At the r2SCAN level, a random solid solution of Al₀.₆₃₃Ru₀.₃₆₇As (space group F4̄3m, cubic) shows an enthalpy of formation of -0.21 eV/atom. According to r2SCAN, Ti2SiN (space group P63/mmc) has an avg. Im ε_inter for λ from 800 to 2500 nm of 33.